Calculated properties

SrRuO3 [P2_1/m, no. 11], 300 K; r2SCAN; median heat-carrier speed in the most thermally conductive direction: 2.6 km s⁻¹; median relaxation time τ of the heat carriers in the direction of maximum thermal conductivity: 6.2 ps
CaV0.5Sn0.5O3 [Pnma, no. 62], disordered solid solution; r2SCAN+U; volume per atom: 12 Å³ per atom
NaBaScCl6 [P-31c, no. 163]; r2SCAN+rVV10; Vzz(Cl): 5.48 ×10²¹ V/m²; EFG asymmetry (Cl): 0.41; magnitude of e²qQ/h at the Cl site: 10.8 MHz; highest zero-field quadrupole resonance frequency of the Cl nuclei: 5.56 MHz
film of Ni2In3(10-10) [P-3m1] on ZnSnAs2(110) [I-42d]; r2SCAN+rVV10; shortest interatomic distance across the interface: 2.31 Å; interfacial dipole: -0.47 eV